monoclinic K₂NbOBr₅ [No. 3], spin-unpolarized by r²SCAN+rVV10 → E_form -1.71 eV per atom
tetragonal TiSiAs [No. 129] by DFT (r2SCAN) → resistivity ρ at 300 K 22.3 μΩ-cm
vacancy-ordered double perovskite Rb2SnBr6 [Fm-3m] by DFT (PBEsol) → νH 0.281, vL (polycrystal) 2.255 km/s, polycrystalline transverse sound velocity 1.245 km/s, Debye temperature from elastic wave velocities 128.3 K
tetragonal GaBP₂ [No. 115] by GW (G0W0@PBE) → calculated min. direct gap 1.504 eV